Calculated properties

Hf-Zr-Zn compound HfZr5Zn4 (P4/mmm, no. 123) | a learned potential, harmonic, on a structure that the potential relaxed and DFT didn't | ratio of the lowest phonon gap's upper edge to its lower (1 if there is no gap) by a learned potential: 1 | zero-point energy by a learned potential: 26.7 meV per atom | vibrational entropy at 298 K by a learned potential: 366 J/(mol K)
crystalline PtSn4 | r2SCAN | volume change on forming from the elements: -4.62 % | heat of formation: -155.0 kJ/mol | energy above competing phases: -3.75 kJ/mol | Young's modulus: 93.9 GPa | bulk modulus: 70 GPa | shear modulus: 37 GPa
Al2GeO4 (Ama2, no. 40) | r2SCAN | vibrational entropy (50 K): 7.0 J/(mol K) | vibrational entropy (100 K): 28.0 J/(mol K) | vibrational entropy (200 K): 74.9 J/(mol K) | vibrational entropy (298 K): 117.6 J/(mol K) | vibrational entropy (600 K): 215.6 J/(mol K) | vibrational entropy (1000 K): 298.9 J/(mol K)
La-Mg-Ni compound La4Mg3Ni (P4/mmm, no. 123) | r2SCAN | energy above hull: 54 meV/atom | cohesive energy: 3.31 eV/atom | states at Fermi level: 0.77 per eV per atom | unenhanced Sommerfeld coefficient: 14.56 mJ/(mol K²) | density: 4.93 g/cm³
YMnVSi2 (yttrium manganese vanadium silicide) (I-4m2, no. 119), (100) slab, 3.8-Å-thick slab | PBEsol+DMFT | electronic heat capacity coefficient γ: 35.020 mJ/(mol K²)
amorphous Ni67Ir22Ta11 | r2SCAN (remark: a learned potential made the glass; some cells are partly ordered) | vibrational entropy at 300 K: 3.98 k_B per atom | zero-point energy: 32.6 meV/atom
Sr3Fe2SnO9 (P-3m1) | r2SCAN+U | energy above hull: 38 meV/atom | states at Fermi level: 0.10 per eV per atom | unenhanced Sommerfeld coefficient: 3.5 mJ/(mol K²) | density: 5.84 g/cm³ | formation energy with spin-orbit coupling: -2.308 eV/atom
MoVS4 (Cm), sheet, 1 layer | PBEsol+DMFT | electronic heat capacity coefficient γ: 7.830 mJ/(mol K²)
VTaC2 (vanadium tantalum carbide) (C2/m, no. 12), (100) slab, 6.5-Å-thick slab | PBEsol+DMFT | electronic heat capacity coefficient γ: 5.048 mJ/(mol K²)
Fe-Ir compound FeIr3 (Pm-3m, no. 221), +2.25% uniaxial strain parallel to [110] | PBEsol+DMFT | electronic heat capacity coefficient γ: 16.384 mJ/(mol K²)
Pd-Au-In compound PdAu3In (Cmcm, no. 63) | r2SCAN | energy above hull: 0.0 meV/atom | cohesive energy: 3.60 eV/atom | states at Fermi level: 0.27 per eV per atom | unenhanced Sommerfeld coefficient: 3.20 mJ/(mol K²) | density: 15.4 g/cm³ | formation energy with spin-orbit coupling: -0.253 eV/atom
Na2BaGdF8 (sodium barium gadolinium fluoride) (I-4m2, no. 119) | r2SCAN | energy above hull: 94 meV/atom | cohesive energy: 4.70 eV/atom | states at Fermi level: 0.85 per eV per atom | unenhanced Sommerfeld coefficient: 24.0 mJ/(mol K²) | density: 4.47 g/cm³
Rh5Co (P4/mmm), -2% uniaxial strain along [001] | PBEsol+DMFT | electronic heat capacity coefficient γ: 38.412 mJ/(mol K²)
Ti-Au-Ga compound TiAuGa2 (P4/mmm, no. 123) | r2SCAN, quasi-harmonic to first order, at constant pressure, with the electrons' part, if any | heat capacity at constant pressure at 300 K by r2SCAN: 99.6 J/(mol K)
La-Co-Pd compound La6Co2Pd (P-31m, no. 162), P-31m configuration, 67% heteroatomic pairs | PBEsol+DMFT | electronic heat capacity coefficient γ: 19.908 mJ/(mol K²)
L10 AgAu | r2SCAN | energy above hull: 0.0 meV/atom | cohesive energy: 3.22 eV/atom | states at Fermi level: 0.26 per eV per atom | unenhanced Sommerfeld coefficient: 1.22 mJ/(mol K²) | density: 14.58 g/cm³ | formation energy with spin-orbit coupling: -0.077 eV/atom [experiment: Ag0.5Au0.5 (alloy, Fm-3m): formation enthalpy -0.95 kcal/mol (solid solution)]
beta-dichromium nitride (Cr2N), -1.6% uniaxial strain parallel to [0001] | PBEsol+DMFT | electronic heat capacity coefficient γ: 11.787 mJ/(mol K²)
Y-Ru-Ag compound Y2RuAg (P4/mmm, no. 123) | r2SCAN | energy above hull: 0.0 meV/atom | cohesive energy: 4.75 eV/atom | states at Fermi level: 0.53 per eV per atom | unenhanced Sommerfeld coefficient: 4.96 mJ/(mol K²) | density: 7.38 g/cm³
Rb3Na2IrO6 (C2/m) | r2SCAN | energy above hull: 38 meV/atom | cohesive energy: 3.69 eV/atom | states at Fermi level: 0.52 per eV per atom | unenhanced Sommerfeld coefficient: 14.8 mJ/(mol K²) | density: 5.24 g/cm³ | formation energy with spin-orbit coupling: -1.320 eV/atom
La2SrSnO6 (lanthanum strontium tin oxide) (R-3, no. 148) | r2SCAN | lowest optical phonon at the zone centre (negative if imaginary): 108.2 cm⁻¹ | mean linear thermal expansion coefficient at 300 K: 1.484 10⁻⁶/K | mean Grüneisen parameter at 300 K: 0.196 | heat capacity at constant pressure at 300 K: 208.0 J/(mol K) | entropy at 298.15 K: 244.5 J/(mol K)
In-Sn-Bi compound In14SnBi (P4/mmm, no. 123) | r2SCAN | cohesive energy: 2.42 eV/atom | states at Fermi level: 0.44 per eV per atom | unenhanced Sommerfeld coefficient: 16.5 mJ/(mol K²) | density: 7.47 g/cm³ | formation energy with spin-orbit coupling: 0.029 eV/atom
CuScS2 (C2/m) | r2SCAN | isochoric heat capacity (50 K): 20.8 J/(mol K) | isochoric heat capacity (100 K): 51.6 J/(mol K) | isochoric heat capacity (200 K): 81.2 J/(mol K) | isochoric heat capacity (298 K): 90.4 J/(mol K) | isochoric heat capacity (600 K): 97.2 J/(mol K) | isochoric heat capacity (1000 K): 98.8 J/(mol K)
MgAl2VO6 (P1) | r2SCAN+U | isochoric heat capacity (50 K): 6 J/(mol K) | isochoric heat capacity (100 K): 39 J/(mol K) | isochoric heat capacity (200 K): 119 J/(mol K) | isochoric heat capacity (298 K): 170 J/(mol K) | isochoric heat capacity (600 K): 224 J/(mol K) | isochoric heat capacity (1000 K): 240 J/(mol K)
Mg4Pt2AlSi (P-6m2) | r2SCAN | energy above hull: 0.0 meV/atom | cohesive energy: 4.03 eV/atom | states at Fermi level: 0.15 per eV per atom | unenhanced Sommerfeld coefficient: 2.88 mJ/(mol K²) | density: 6.52 g/cm³ | formation energy with spin-orbit coupling: -0.716 eV/atom